1. melt-quenched amorphous Ti₀.₈₈Hf₀.₁₂Ox: r²SCAN+rVV10 (remark: a learned potential made the glass; this method failed its lab check; its conductivities tend to be low) harmonic Allen-Feldman heat conductivity at room temperature 1.12 W/m·K, thermal diffusivity at room temperature 0.425 mm²/s
2. PdPt₂Bi₂ (R3̄m): r²SCAN electronic DOS at the Fermi energy 0.38 per eV per atom
3. KTbGeS4 (P21), at 300 K: r²SCAN+rVV10 wavenumber below which vibrational modes carry 50% of the heat current 33 cm^-1, wavenumber below which vibrational modes carry 90% of the heat current 92 cm^-1
4. Ag(111) grown on CaCd₂P₂(0001): r²SCAN+rVV10 (remark: this method failed a lab check: work of separation) work of separation per unit area 1.20 J/m²